DFT results

Calculations on orthorhombic MgAg$_{2}$GeS$_{4}$ (Pmn2$_{1}$) with r2SCAN yield a wavenumber ν̃ of the most intense IR line of 385 cm-1, a highest infrared intensity among the vibrational modes of 340 km/mol, a ΣI_IR of 2138 km/mol and a highest polar longitudinal optical phonon frequency of 417 cm-1.
In experiments on unstrained CdSe (P63mc), the band gap is 1.7 eV (bulk). With DD-r2SCANH, we obtain for wurtzite CdSe (P63mc) (-2.25% uniaxial strain along [11-20], other dimensions held) a calculated lowest direct band-gap energy E$_{dir}$ of 1.679 eV.
With r2SCAN+rVV10, we obtain for orthorhombic TiAu$_{2}$Cs$_{2}$Te$_{4}$ (C222) a zz component of the Cs electric-field-gradient tensor in its principal axis system of -4.60 ×10²¹ V/m², an asymmetry parameter η of the Cs EFG tensor of 0.20, a Cs quadrupolar coupling constant C$_{Q}$ (absolute value) of 0.381 MHz, a highest Cs NQR frequency of 0.081 MHz, a zz component of the Ti electric-field-gradient tensor in its principal axis system of -0.95 ×10²¹ V/m² and an asymmetry parameter η of the Ti EFG tensor of 0.04.
Calculations on orthorhombic Rh$_{5}$Ca$_{2}$Ge$_{4}$ (Fmmm) with r2SCAN yield a Ge quadrupolar coupling constant C$_{Q}$ (absolute value) of 56.0 MHz and a highest Ge NQR frequency of 8.89 MHz.
With r2SCAN, we obtain for cubic IrEuRbH$_{6}$ (F-43m) a Eu spin moment magnitude (with SOC) of 6.83 Bohr magnetons and a total spin moment M$_{spin}$ with spin–orbit coupling (SOC) of 6.98 μB per formula unit.
With r2SCAN+U, we obtain for double perovskite WCoBa$_{2}$O$_{6}$ a Ba 5p electron count per atom (filled states) of 5.9, a band center ε_5p − E$_{VBM}$ of occupied Ba states of -10.75 eV, a Co 3d electron count per atom (filled states) of 7.2, a band center ε_3d − E$_{VBM}$ of occupied Co states of -2.58 eV, a W 5d electron count per atom (filled states) of 3.1 and a band center ε_5d − E$_{VBM}$ of occupied W states of -4.41 eV.
Experiment gives unstrained MnAlGe (Cu2Sb type, P4/nmm) a saturation moment per atom of 0.567 μB (spontaneous moment). With PBEsol+SOC, we obtain for Cu2Sb-type MnAlGe (P4/nmm) (-2% biaxial strain in the (110) plane) a magnetic moment per atom of 0.66 μB per atom.
Calculations on ZrNbH4 (P4/mmm) with the RPA on formation and cohesion (on r2SCAN's orbitals) (remark: from hcp Zr) yield an ACFDT-RPA formation energy of -0.37 eV per atom.
Calculations on trigonal WO$_{3}$N$_{2}$H$_{4}$ (P3$_{2}$21) with r2SCAN+U+rVV10 yield a Bader partial charge averaged over W sites of 3.07 e, a Bader partial charge averaged over O sites of -1.08 e, a Bader partial charge averaged over N sites of -0.83 e and a Bader partial charge averaged over H sites of 0.46 e.
Calculations on tetragonal IrDySi$_{3}$ (I4mm) with PET-OMat-S (machine-learned potential) yield a V/N of 17.2 Å3/atom.
With r2SCAN, we obtain for stannite GaZn$_{2}$CuS$_{4}$ a zz component of the Cu electric-field-gradient tensor in its principal axis system of 1.27 ×10²¹ V/m², an asymmetry parameter η of the Cu EFG tensor of 0.00, a Cu quadrupolar coupling constant C$_{Q}$ (absolute value) of 6.73 MHz, a highest Cu NQR frequency of 3.37 MHz, a zz component of the Zn electric-field-gradient tensor in its principal axis system of -0.20 ×10²¹ V/m² and an asymmetry parameter η of the Zn EFG tensor of 0.00.
Calculations on TiAu9 (C2/m) with r2SCAN yield a Bader partial charge averaged over Ti sites of 1.62 e and a Bader partial charge averaged over Au sites of -0.18 e.
Calculations on hexagonal RuScP (P-62m) with r2SCAN yield an optical dielectric constant (real part, 633 nm) of 14 and an imaginary permittivity ε″ at 633 nm of 19.
With PET-OMat-S+D3(BJ) (machine-learned potential), we obtain for K2TiH6 (P-62m) (remark: without LO-TO splitting) an ω$_{max}$(Γ) of 1482 cm-1.
With r2SCAN+rVV10, for the best-conducting or the mean polarisation, we obtain for monoclinic NiSc$_{2}$Si (P2$_{1}$/m) (remark: above a zero of ε1 at 2.19 eV that is too damped to count) an energy of the first plasmon for the polarisation of highest conductivity or averaged over polarisations of 15.25 eV.
With r2SCAN+U, we obtain for CrRhTaO6 (P42nm) an ω$_{p}$ of 0.34 eV, an RMS Fermi velocity of 0.97 ×10⁵ m/s, a ρλ of 472 ×10⁻¹⁶ Ω m², a lowest Drude plasma frequency of 0.29 eV, a maximum plasma frequency of 0.36 eV and a product of resistivity and electron mean free path along the most favourable axis of 427 ×10⁻¹⁶ Ω m².
With r2SCAN, we obtain for a configurationally random alloy of CuGa$_{x}$Rh$_{1-x}$O$_{2}$ (x = 0.733) (R-3m) a mixing energy per atom (ΔE$_{mix}$) of -7.9 meV atom⁻¹, an interaction parameter Ω of -0.161 eV per shared site, a mass density of 6.51 g/cm^3 and a deviation from Vegard's law, (V − V$_{Vegard}$)/V$_{Vegard}$ of 0.0 %.
With r2SCAN, we obtain for tetragonal RhCaBN (P4/nmm) a formation energy per atom of -1.01 eV per atom.
With r2SCAN+rVV10, we obtain for rhombohedral TeSe$_{2}$ (R-3m) a Bader partial charge averaged over Te sites of 0.89 e and a Bader partial charge averaged over Se sites of -0.44 e.
Calculations on amorphous Si$_{36}$Se$_{36}$Ge$_{28}$ with r2SCAN+rVV10 (remark: a learned potential made the glass) yield a harmonic specific heat at 500 K of 0.405 J g⁻¹ K⁻¹ and a harmonic specific heat at 600 K of 0.411 J g⁻¹ K⁻¹.
With r2SCAN, we obtain for monoclinic RuMg$_{2}$Na$_{3}$O$_{6}$ (C2/m) a distance to the convex hull of 0.0 meV atom⁻¹, a cohesion energy of 4.57 eV per atom and a mass density of 4.09 g/cm^3.
Calculations on monoclinic TcNa$_{5}$O$_{6}$ (C2/m) with r2SCAN+SOC yield a valence-band spin splitting of 0.00 meV, a k-linear spin-splitting coefficient of the valence band of 0.00 eV Å, a CB spin splitting of 0.00 meV and a spin-splitting coefficient α$_{CB}$ of 0.00 eV Å.
Calculations on tetragonal TiNiMg$_{30}$O$_{32}$ (P4/mmm) with r2SCAN+U yield an average Bader volume per Mg atom of 4.5 Å3, an average Bader volume per Ni atom of 10.7 Å3, an average Bader volume per Ti atom of 7.8 Å3 and an average Bader volume per O atom of 14.0 Å3.
With r2SCAN, we obtain for hexagonal Ca$_{5}$P$_{3}$H (P6$_{3}$/mcm) a Bader partial charge averaged over Ca sites of 1.40 e, a Bader partial charge averaged over P sites of -2.07 e and a Bader partial charge averaged over H sites of -0.80 e.